## RbTlO2 in R-3m, electron carriers
r2SCAN+SOC results
Seebeck coefficient at 600 K (doping 1e+18 per cm³): -435 μV/K
Seebeck coefficient at 600 K (doping 1e+19 per cm³): -243 μV/K
Seebeck coefficient at 600 K (doping 1e+20 per cm³): -88 μV/K

## Ag2SiSe3 in P21/c, electrons
r2SCAN+SOC results
Seebeck coefficient at 600 K (doping 1e+18 per cm³): -364 μV/K
Seebeck coefficient at 600 K (doping 1e+19 per cm³): -179 μV/K
Seebeck coefficient at 600 K (doping 1e+20 per cm³): -61 μV/K

## La4O4Se3 in Amm2, electron carriers
r2SCAN+SOC results
Seebeck coefficient at 600 K (doping 1e+18 per cm³): -597 μV/K
Seebeck coefficient at 600 K (doping 1e+19 per cm³): -400 μV/K
Seebeck coefficient at 600 K (doping 1e+20 per cm³): -218 μV/K
Seebeck coefficient at 600 K (doping 1e+21 per cm³): -74 μV/K

## Ca2Ir2Si in C2/c, free holes
HSE06+SOC results
Seebeck coefficient at 600 K (doping 1e+18 per cm³): -8 μV/K
Seebeck coefficient at 600 K (doping 1e+19 per cm³): -8 μV/K
Seebeck coefficient at 600 K (doping 1e+20 per cm³): -9 μV/K
Seebeck coefficient at 600 K (doping 1e+21 per cm³): -9 μV/K

## AgHfF5 in Immm, electrons
r2SCAN+SOC results
Seebeck coefficient at 600 K (doping 1e+18 per cm³): -527 μV/K
Seebeck coefficient at 600 K (doping 1e+19 per cm³): -331 μV/K
Seebeck coefficient at 600 K (doping 1e+20 per cm³): -150 μV/K

## LaCuW2O8 in P-1, free holes
r2SCAN+SOC results
remark: The undoped crystal's own electrons and holes change the coefficient by 10 μV/K or more up to 10¹⁸ per cm³ at 900 K, and the second set's often at heavier doping and lower temperature too. Those values hang on the gap, and on giving electrons and holes the same relaxation time. r2SCAN usually makes a gap too narrow. HSE06 gives these bands a gap of 2.63 eV
Seebeck coefficient at 600 K (doping 1e+18 per cm³): 756 μV/K
Seebeck coefficient at 600 K (doping 1e+19 per cm³): 558 μV/K
Seebeck coefficient at 600 K (doping 1e+20 per cm³): 360 μV/K
Seebeck coefficient at 600 K (doping 1e+21 per cm³): 163 μV/K

## La3Ga3Al2SnO14 in P321, free holes
r2SCAN+SOC results
Seebeck coefficient at 600 K (doping 1e+18 per cm³): 797 μV/K
Seebeck coefficient at 600 K (doping 1e+19 per cm³): 599 μV/K
Seebeck coefficient at 600 K (doping 1e+20 per cm³): 401 μV/K
Seebeck coefficient at 600 K (doping 1e+21 per cm³): 204 μV/K

## V2O5 in Pnma, electron carriers
HSE06+SOC results
Seebeck coefficient at 600 K (doping 1e+18 per cm³): -771 μV/K
Seebeck coefficient at 600 K (doping 1e+19 per cm³): -573 μV/K
Seebeck coefficient at 600 K (doping 1e+20 per cm³): -375 μV/K
Seebeck coefficient at 600 K (doping 1e+21 per cm³): -182 μV/K

## SrSeO3 in Pnma, free holes
HSE06+SOC results
Seebeck coefficient at 600 K (doping 1e+18 per cm³): 782 μV/K
Seebeck coefficient at 600 K (doping 1e+19 per cm³): 584 μV/K
Seebeck coefficient at 600 K (doping 1e+20 per cm³): 386 μV/K
Seebeck coefficient at 600 K (doping 1e+21 per cm³): 189 μV/K

## C6H6CdINO3 in P-1, free holes
r2SCAN+SOC results
remark: The holes are so heavy that they may hop rather than move in bands, which the calculation assumes
Seebeck coefficient at 600 K (doping 1e+18 per cm³): 747 μV/K
Seebeck coefficient at 600 K (doping 1e+19 per cm³): 548 μV/K
Seebeck coefficient at 600 K (doping 1e+20 per cm³): 349 μV/K
Seebeck coefficient at 600 K (doping 1e+21 per cm³): 142 μV/K

## RbOH in Cmc21, electron carriers
HSE06+SOC results
Seebeck coefficient at 600 K (doping 1e+18 per cm³): -468 μV/K
Seebeck coefficient at 600 K (doping 1e+19 per cm³): -273 μV/K
Seebeck coefficient at 600 K (doping 1e+20 per cm³): -106 μV/K

## CsGa7 in R-3m, electrons
r2SCAN+SOC results
remark: The undoped crystal's own electrons and holes change the coefficient by 10 μV/K or more up to 10²¹ per cm³ at 300 K, up to 10²¹ at 600 K and up to 10²¹ at 900 K, and the second set's often at heavier doping and lower temperature too. Those values hang on the overlap, and on giving electrons and holes the same relaxation time. r2SCAN can close a real gap. HSE06 gives these bands no gap
Seebeck coefficient at 600 K (doping 1e+18 per cm³): -43 μV/K
Seebeck coefficient at 600 K (doping 1e+19 per cm³): -43 μV/K
Seebeck coefficient at 600 K (doping 1e+20 per cm³): -42 μV/K
Seebeck coefficient at 600 K (doping 1e+21 per cm³): -29 μV/K

## NaCl-type SrO, free holes
HSE06+SOC results
Seebeck coefficient at 600 K (doping 1e+18 per cm³): 845 μV/K
Seebeck coefficient at 600 K (doping 1e+19 per cm³): 647 μV/K
Seebeck coefficient at 600 K (doping 1e+20 per cm³): 450 μV/K
Seebeck coefficient at 600 K (doping 1e+21 per cm³): 265 μV/K

## rock-salt MgSe, electron carriers
HSE06+SOC results
Seebeck coefficient at 600 K (doping 1e+18 per cm³): -522 μV/K
Seebeck coefficient at 600 K (doping 1e+19 per cm³): -325 μV/K
Seebeck coefficient at 600 K (doping 1e+20 per cm³): -145 μV/K

## MgAs2 in I4122, electrons
HSE06+SOC results
Seebeck coefficient at 600 K (doping 1e+18 per cm³): -368 μV/K
Seebeck coefficient at 600 K (doping 1e+19 per cm³): -189 μV/K
Seebeck coefficient at 600 K (doping 1e+20 per cm³): -118 μV/K

## Ca4Al6O13 in I-43m, holes
HSE06+SOC results
remark: The holes are so heavy that they may hop rather than move in bands, which the calculation assumes
Seebeck coefficient at 600 K (doping 1e+18 per cm³): 917 μV/K
Seebeck coefficient at 600 K (doping 1e+19 per cm³): 719 μV/K
Seebeck coefficient at 600 K (doping 1e+20 per cm³): 521 μV/K
Seebeck coefficient at 600 K (doping 1e+21 per cm³): 326 μV/K

## Ba2Sr(BO3)2 in C2/m, free holes
HSE06+SOC results
Seebeck coefficient at 600 K (doping 1e+18 per cm³): 779 μV/K
Seebeck coefficient at 600 K (doping 1e+19 per cm³): 581 μV/K
Seebeck coefficient at 600 K (doping 1e+20 per cm³): 384 μV/K
Seebeck coefficient at 600 K (doping 1e+21 per cm³): 197 μV/K

## SrAg2MgF6 in P21/c, free holes
r2SCAN+SOC results
remark: The holes are so heavy that they may hop rather than move in bands, which the calculation assumes
Seebeck coefficient at 600 K (doping 1e+18 per cm³): 835 μV/K
Seebeck coefficient at 600 K (doping 1e+19 per cm³): 637 μV/K
Seebeck coefficient at 600 K (doping 1e+20 per cm³): 438 μV/K
Seebeck coefficient at 600 K (doping 1e+21 per cm³): 238 μV/K

## Cd(N2H5)2(SO4)2 in P-1, electron carriers
HSE06+SOC results
Seebeck coefficient at 600 K (doping 1e+18 per cm³): -562 μV/K
Seebeck coefficient at 600 K (doping 1e+19 per cm³): -365 μV/K
Seebeck coefficient at 600 K (doping 1e+20 per cm³): -178 μV/K
Seebeck coefficient at 600 K (doping 1e+21 per cm³): -50 μV/K

## orthorhombic MgSiN2 in Pna21, electron carriers
HSE06+SOC results
Seebeck coefficient at 600 K (doping 1e+18 per cm³): -454 μV/K
Seebeck coefficient at 600 K (doping 1e+19 per cm³): -260 μV/K
Seebeck coefficient at 600 K (doping 1e+20 per cm³): -97 μV/K

## CaGe(PO4)2 in C2/c, free holes
HSE06+SOC results
Seebeck coefficient at 600 K (doping 1e+18 per cm³): 711 μV/K
Seebeck coefficient at 600 K (doping 1e+19 per cm³): 512 μV/K
Seebeck coefficient at 600 K (doping 1e+20 per cm³): 318 μV/K
Seebeck coefficient at 600 K (doping 1e+21 per cm³): 145 μV/K

## Sn3SeS2 in P-3m1, holes
HSE06+SOC results
Seebeck coefficient at 600 K (doping 1e+18 per cm³): -22 μV/K
Seebeck coefficient at 600 K (doping 1e+19 per cm³): 66 μV/K
Seebeck coefficient at 600 K (doping 1e+20 per cm³): 128 μV/K
Seebeck coefficient at 600 K (doping 1e+21 per cm³): 65 μV/K

## Ga2TeSe2 in I41md, electrons
r2SCAN+SOC results
Seebeck coefficient at 600 K (doping 1e+18 per cm³): -612 μV/K
Seebeck coefficient at 600 K (doping 1e+19 per cm³): -415 μV/K
Seebeck coefficient at 600 K (doping 1e+20 per cm³): -228 μV/K
Seebeck coefficient at 600 K (doping 1e+21 per cm³): -80 μV/K

## AgBiIn4S8 in R3m, electrons
r2SCAN+SOC results
remark: The undoped crystal's own electrons and holes change the coefficient by 10 μV/K or more up to 10¹⁹ per cm³ at 600 K and up to 10¹⁹ at 900 K, and the second set's often at heavier doping and lower temperature too. Those values hang on the gap, and on giving electrons and holes the same relaxation time. r2SCAN usually makes a gap too narrow. HSE06 gives these bands a gap of 0.66 eV
Seebeck coefficient at 600 K (doping 1e+18 per cm³): -203 μV/K
Seebeck coefficient at 600 K (doping 1e+19 per cm³): -192 μV/K
Seebeck coefficient at 600 K (doping 1e+20 per cm³): -62 μV/K